Calculated properties

Mo3PtGeSi3 (P4mm) by HSE06 -> cell volume 112.5 Å³, number of formula units Z 1
Ag2Cu2Al3 (I4mm) by PBEsol -> cell volume 202.2 Å³, number of formula units Z 2
SnSSe (P2/m) by PBE+D3(BJ) -> cell volume 144.6 Å³, number of atoms in the cell 6
InPS4 (I-4) by r²SCAN -> cell volume (12 atoms) 299.6 Å³